Simulation summary

P2PdRb4Se8 (P-1)
functional: r²SCAN+rVV10
electron density-of-states effective mass: 2.1 m0
effective DOS Nc (T = 300 K): 7.4e+19 per cm³
energy of the next conduction band above the lowest one: 0.63 eV
effective mass (holes): 2.5 m0
hole DOS mass mdh: 4.1 m0
effective valence band density of states (300 K): 2.1e+20 per cm³